Ti₂V₃Fe [R-3m, no. 166] was studied in PET-OMat-S (machine-learned potential), where its shear modulus (Hill average) equals 59.59 GPa, its Young's modulus (Hill average) equals 159.5 GPa, its elastic constant C11 equals 230.9 GPa, its elastic constant C12 equals 112.2 GPa, its elastic constant C13 equals 138.1 GPa and its elastic constant C33 equals 246.4 GPa.
Within HSE06 hybrid DFT, N on O's site in anorthite (CaAl2Si2O8) [P-1] (site 2i at 0.01 0.07 0.33) is found to have a transition level above valence band (+3/+2) of 0.95 eV, a transition level below conduction band (+3/+2) of 5.77 eV, a transition level above valence band (0/-1) of 3.27 eV and a transition level below conduction band (0/-1) of 3.46 eV.
AuSe₆Br₂ [P-1, no. 2] was studied in r2SCAN+rVV10, where its field gradient Vzz (Br) equals 34.2 ×10²¹ V/m², its field gradient's asymmetry (Br) equals 0.09, its quadrupole coupling size (Br) equals 256 MHz and its highest NQR line (Br) equals 128 MHz.
Zr₃Ag₂Ga₄ [C2/m, no. 12] was studied in r2SCAN meta-GGA, where its interband ε2 (3 eV) equals 16 and its interband ε2 (5 eV) equals 11.
Within r2SCAN meta-GGA, Mg4Sn3 [Immm] is found to have a bulk modulus of 49 GPa.
Within r2SCAN meta-GGA, Ba₅Mg₄Ga₄ [I4/m, no. 87] is found to have a net magnetic moment of 0.10 μB/atom.
MgZrPt₂ [Fm-3m, no. 225] was studied in r2SCAN meta-GGA, where its states at Fermi level with spin-orbit coupling equals 0.49 per eV per atom and its cohesive energy with spin-orbit coupling equals 5.40 eV/atom.
Within r2SCAN+SOC, MnNiZn [Imm2] is found to have an orbital moments (spins along a, Ni) of 0.030 μB and an orbital moments (spins along b, Ni) of 0.036 μB.